Simulation summary

Compound  Space group  Functional  Result
MgBiO3  R-3  BEEF-vdW  elastic constant C13 63.06 GPa; elastic constant C33 179.3 GPa; elastic constant C44 58.92 GPa; Poisson's ratio (Hill average) 0.259; longitudinal speed of sound in a polycrystal 5.425 km/s; transverse speed of sound in a polycrystal 3.092 km/s
VCr3B8  P6/mmm  GGA-PBEsol  elastic constant C13 177.1 GPa; elastic constant C33 302.8 GPa; elastic constant C44 193.9 GPa; highest zone-centre vibration of the computed cell 954.8 cm⁻¹; largest spin moment on one atom 0.741 μB; energy of mixing from VB2 and CrB2 in the P6/mmm structure -1.710 meV/atom